Calculated properties

At the PBEsol, harmonic, at constant volume level, monoclinic RbBeAs in C2/m shows a harmonic Cv(298 K) from PBEsol of 65.4 J/(mol K).
At the PBEsol, harmonic, at constant volume level, CdAs2 in Pna21 shows a harmonic Cv(298 K) from PBEsol of 71.1 J/(mol K).